When tetragonal O6OsTl2 (space group No. 136) is calculated with PBE0, the total magnetic moment is 0.00 μB per formula unit.
When monoclinic FI3Th (space group No. 12) is calculated with r2SCAN+rVV10, the total magnetic moment is 0.00 μB per formula unit.